Calculated properties

[r2SCAN] Ag2AlSnS4 (space group I-4): Sn magnetic moment = 0.14 μ_B, S magnetic moment = 0.12 μ_B
[optB86b-vdW] ZrGe2 (space group P6222) (remark: doubtful: it includes the strain energy of another functional's geometry): heat of formation = -0.57 eV/atom
[r2SCAN] Ce2FePt3Si4 (space group P-4m2, no. 115): net magnetic moment μ = 0.00 Bohr magnetons per atom
[r2SCAN] ErZnSn2 (space group P4/nmm, no. 129): ε2^inter(0.5 eV) = 81, ε2^inter(0.75 eV) = 33, ε2^inter(1 eV) = 21, ε2^inter(1.25 eV) = 16, ε2^inter(1.5 eV) = 18, ε2^inter(2 eV) = 25
[HSE06, on the structure from r2SCAN, of the electrons alone, at long wavelengths] SiO(O2) (space group C2/c, no. 15): Δn (HSE06) = 0.122, HSE06 refractive index = 1.436
[r2SCAN] Hf2RhGa2 (space group C2/m, no. 12): ρλ along the worst axis = 32.9 ×10⁻¹⁶ Ω m²
[r2SCAN] interface between crystalline NbZrN2 and a-ZrO2, with 2 interfacial O atoms per nm² (remark: a learned potential made the glass): work function of the separated electrode = 4.641 eV, unrelaxed work of separation = 3.861 J/m²
[r2SCAN] Fe5Ni6Ge (space group P4/mmm, no. 123): ε_misfit on Ge(001) (best match with symmetry retained) = 12.1 %, area of the smallest cell lattice-matched to germanium (001) to within 2% = 64 Å², lattice mismatch strain with Ge(001) for the best simple match that retains symmetry = 12.1 %, misfit strain for the best simple lattice match to Ge(001) = 12.1 %
[r2SCAN] Sr2EuNbO6 (space group P21/c, no. 14): magnetisation μ0M = 0.48 T
[r2SCAN+rVV10] Sr2MnInSe5 (space group Cmc21, no. 36): avg. Bader charge (Sr) = 1.52 e, avg. Bader charge (Mn) = 1.19 e, avg. Bader charge (In) = 1.13 e, avg. Bader charge (Se) = -1.07 e
[r2SCAN with HSE06 band edges] ZnGa2S4 (space group P-42m, no. 111), H in an interstitial position: (+/-) transition level above the valence band = 2.45 eV, (+/-) transition level below the conduction band = 0.73 eV
[r2SCAN] Ni2O3 (space group R-3c, no. 167): crystal density = 6.17 g/cc, energy of cohesion = 4.63 eV/atom, electronic DOS g(EF) = 0.32 per eV per atom [experiment: Ni2O3 (phase not stated): density = 4.83 g/cm³]
[r2SCAN] CeCuSn (space group P63/mmc, no. 194): minimum copper–tin bond distance d_min = 2.62 Å, minimum cerium–copper bond distance d_min = 3.33 Å
[r2SCAN] MgIr2Zn (space group C2/m): volume-normalized absorption cross section of a small nanosphere in water (400–700 nm) = 13 μm²/μm³, volume-normalized absorption cross section of a small nanosphere in water (700–1350 nm) = 5.8 μm²/μm³
[r2SCAN] Y2CuSe (space group R-3m, no. 166): electronic density of states near the Fermi level (within about 0.4 eV) = 0.697 states/eV per atom
[OFR2] BaIn2Ga2 (space group I4/mmm, no. 139), biaxially strained by +2.4% in the (110) plane: cell volume per atom = 25.9 Å³/atom
[r2SCAN+rVV10 with HSE06 band edges] Cu2HgSiTe3S (space group Cm, no. 8), Mg incorporated on the Cu sublattice, in the growth limit that most favours this defect: defect formation energy of the +1 charge state for EF at the valence band edge = 0.70 eV, defect formation energy of the 0 charge state for EF at the valence band edge = 1.48 eV
[r2SCAN with HSE06 band edges] orthorhombic BaGe2, H in an interstitial position, in the growth limit that most favours this defect: defect formation enthalpy with the Fermi energy at midgap = 1.38 eV
[r2SCAN+rVV10] Bi2Te3 (space group P-3m1, no. 164), 300 K: median mean free path Λ of thermal energy carriers = 34 nm, median group speed of heat-conducting phonon modes = 1.3 km/s, median τph (heat carriers) = 28 ps
[r2SCAN] Zr2Cr3Mn (space group C2/m, no. 12): C11 = 171 GPa, C12 = 37.4 GPa, C13 = 64.0 GPa, C22 = 203 GPa, C23 = 38.1 GPa, C33 = 189 GPa
[r2SCAN] YFeRh4Ga2 (space group P4/mmm): cell volume per atom = 14.9 Å³/atom
[r2SCAN] Pd6Cu2Ga (space group Fmmm, no. 69): magnitude of the Ga quadrupole coupling constant = 6.10 MHz, highest zero-field quadrupole resonance frequency of the Ga nuclei = 3.10 MHz
[r2SCAN+SOC] C4H9Br2NO2Pb2 (space group P-1): r2SCAN+SOC band gap = 3.07 eV
[r2SCAN] Tl3OsF8 (space group P63mc): hole effective mass mh* in the (001) plane = 7.6 m_e, hole effective mass along c = 1.7 m_e
[PBEsol] La3TiO (space group Pm-3m, no. 221): heat of formation = -1.00 eV/atom
[r2SCAN+SOC] SrAg2S2 (space group P-3m1): undoped electrical conductivity over relaxation time along the a axis at 900 K = 0.0036 ×10¹⁸ per Ω m s, ratio of c-axis electrical conductivity to relaxation time at 900 K without doping = 0.0039 ×10¹⁸ per Ω m s
[r2SCAN with HSE06 band edges] CaGa2O4 (space group P21/c, no. 14), H in an interstitial position, in the growth limit that most favours this defect: defect formation enthalpy with the Fermi energy at midgap = 0.20 eV
[r2SCAN with HSE06 band edges] CaFe2O4-type SrSc2O4, N incorporated on the O sublattice, 4c position, (x, y, z) = (0.29, 0.25, 0.84): (3+/2+) triple donor level below the conduction band = 4.73 eV, (2+/+) double donor level below the conduction band = 4.67 eV, (+/0) donor level above the valence band = 0.96 eV, (+/0) donor level below the conduction band = 4.20 eV
[HSE06] Sr2AgAs (space group Amm2, no. 38): computed E_gap = 0.00 eV
[r2SCAN+rVV10] FrUTe2 (space group P63/mmc, no. 194): heat of formation = -1.22 eV/atom
[PBEsol] La2BiTe (space group R-3m, no. 166), Br incorporated on the Te sublattice, site fraction 1/7: electronic density of states near the Fermi level (within about 0.4 eV) = 0.519 states/eV per atom
[r2SCAN] Ca5Ag2Si2 (space group Cmce, no. 64): average Bader volume per Ca atom = 15.7 Å^3, average Bader volume per Ag atom = 42.2 Å^3, average Bader volume per Si atom = 38.2 Å^3